| Crystal | Functional | Elastic stiffness coefficient c33 [GPa] | Elastic stiffness coefficient c44 [GPa] | Elastic stiffness coefficient c66 [GPa] |
|---|---|---|---|---|
| cubic AlP | optB88-vdW | 127 | 62.8 | 62.8 |